TaNi6Cd in #123, -3% biaxial strain in the (001) plane, other dimensions held; GGA-PBEsol; density of states within about 0.2 eV of the Fermi energy: 0.748 states/eV per atom; energy relative to the unstrained structure: 34.56 meV per atom; mean in-plane stress (negative in compression): -16.03 GPa
IrGa2O6 in Pnnm; GGA-PBEsol; density of states within about 0.4 eV of the Fermi energy: 0.482 states/eV per atom; shear modulus (VRH average): 69.12 GPa; Young's modulus (Voigt–Reuss–Hill average): 177.0 GPa; ν_H: 0.281; longitudinal wave velocity of the polycrystalline aggregate: 5.557 km s⁻¹; polycrystalline shear wave velocity: 3.068 km s⁻¹